Calculated properties

* L12 NiPt3 [Pm-3m]: WC (remark: doubtful) magnetic moment per atom 0.3 μB/atom
* Sr6Nb2O11 [P1]: HSE magnetic moment per atom 0.0 μB/atom
* Fe11O12 [P-1]: r2SCAN+U magnetic moment per atom 0.0 μB/atom
* Mn2TiSe6 [C2/m]: r2SCAN+rVV10 magnetic moment per atom 0.0 μB/atom